Within PET-MAD-S 1.6 (machine-learned potential), Ga6Hf5 in Cmmm is found to have a volume of the conventional unit cell of 397.5 Å³, a number of formula units Z of 2 and a volume per atom of 18.07 Å³.